{"compound": "Cu3Ga7", "space_group": "Im-3m", "method": "r2SCAN meta-GGA", "shortest Cu–Ga distance [Å]": 2.52, "Ga–Ga nearest-neighbor distance [Å]": 2.52}
{"compound": "Ag₇Pd₂Ba₃", "space_group": "#166", "method": "r2SCAN meta-GGA", "shortest Pd–Ag distance [Å]": 2.79, "Ag–Ag nearest-neighbor distance [Å]": 2.90, "shortest Ba–Pd distance [Å]": 3.36, "shortest Ba–Ag distance [Å]": 3.41}